- Lu2SbO2 (space group I4/mmm): GGA-PBEsol cell volume V 179.8 Å³, number of formula units Z 2